Calculated properties

Bi4V2O11 (space group P1); r²SCAN+rVV10; modulus of elasticity in shear 17.4 GPa; Young modulus 44.3 GPa; transverse contraction ratio 0.27; ρ_calc 6.43 g/cm³; bulk modulus B 31.0 GPa; A^U 1.1